Calculated properties

Q: What does r2SCAN+rVV10 give for NpSrTl2Se4 [P2/m]?
A: The energy above the convex hull is 26 meV per atom, the cohesive energy is 4.17 eV per atom, the theoretical density is 7.15 g/cm³ and the ΔHf (incl. SOC) is -1.332 eV per atom.

Q: What does r2SCAN+U give for Ti7MnSr5Ba3O24 [Cm]?
A: The shear modulus is 92 GPa and the elastic modulus is 227 GPa.